Calculated properties

HSE06 run on Mg2AlBiO6 (R3) finished: lattice constant a = 5.146 Å, lattice constant c = 13.75 Å, density = 6.013 g/cm³, mean distance to the nearest neighbour = 1.967 Å, shortest distance from Mg to its first shell of neighbours = 2.017 Å, longest distance from Mg to its first shell of neighbours = 2.160 Å
r2SCAN+rVV10 run on Rb2CeSnS4 (P2/m) finished: volume = 28 Å³ per atom
r2SCAN+U run on Fr2KPuBr6 (Fm-3m) finished: sizes of spin moments (with spin-orbit coupling, Pu) = 4.62 μB, net spin moment (with spin-orbit coupling) = 4.85 μB per formula unit
SCAN run on Bi2FeScO6 (P4/mmm), on the lattice of Bi2FeAlO6 finished: density of states within about 0.2 eV of the Fermi level = 0.075 states/eV per atom, spin polarisation near the Fermi level = -75.38 %, largest spin moment on one atom = 0.918 μB
rVV10 run on NbCoSe2 (P-4m2), +3.6% biaxial strain in the (001) plane finished: energy relative to the unstrained cell = 19.89 meV/atom, mean in-plane stress, positive in tension = 3.898 GPa
r2SCAN run on (312) WFe7C surface (I-4m2) finished: surface energy = 2.6 J/m²
r2SCAN run on Ca3Ga2Si4 (C2/m) finished: volume = 21 Å³ per atom
r2SCAN run on GdCm(PO4)2 (I-4m2) finished: energy above hull = 7 meV/atom, cohesive energy = 6.30 eV/atom, density = 6.49 g/cm³, net moment = 0.00 μB per formula unit